Be3MgTe4 in #31 | derived from a search for surface states (r2SCAN+rVV10) (remark: may differ on a face or cut of like energy) | share of the crystal's semilocal gap that the face keeps 96 %
La2Cd6SiGe in Amm2 | HSE06 | energy of formation -0.41 eV/atom
Bi2Se2S in R3m, S vacancy | r2SCAN+rVV10 with HSE06 band edges (remark: further charges may be stable) | emission width at 300 K (hole capture at charge 0) 0.32 eV
In4Bi2Se9 in #165, temperature: 300, bands: hse06, carriers: electrons, doping: 19 | perturbation theory (r2SCAN) | electronic permittivity, as AMSET was given it 12.0
FeMgTeO6 in #149 | r2SCAN+U | mean on site force constant (Mg) 97 N/m | mean on site force constant (Fe) 397 N/m | mean on site force constant (Te) 698 N/m | mean on site force constant (O) 232 N/m
In5PtPdBa in #44 | r2SCAN | interband ε2 (0.5 eV) 36 | interband ε2 (0.75 eV) 40 | interband ε2 (1 eV) 46 | interband ε2 (1.25 eV) 45 | interband ε2 (1.5 eV) 37 | interband ε2 (2 eV) 18
CoSr2TlO5 in #36 | HSE06 | sizes of the largest moments within atomic spheres (Co) 2.83 μB | sizes of the largest moments within atomic spheres (O) 0.33 μB
In3(BF4)F2 in Cmcm | r2SCAN+rVV10 | hole density of states mass 2.0 m_e | effective density of valence states at 300 K 7.1e+19 per cm³ | distance to the next valence band 0.09 eV
Gd3ScO in Pm-3m | r2SCAN | interband ε2 (3 eV) 9.0 | interband ε2 (5 eV) 4.0
WAs in Pnma, +3% biaxial strain in the (001) plane | PBEsol | density of states within about 0.2 eV of the Fermi level 0.459 states/eV per atom | energy relative to the unstrained cell 20.34 meV/atom | mean in-plane stress, positive in tension 6.369 GPa
Zr2Si on Si(001) | r2SCAN | interface energy 0.677 J/m²
Al2Zn4Te5 in #141, (100) surface | r2SCAN+rVV10 | surface energy 0.56 J/m2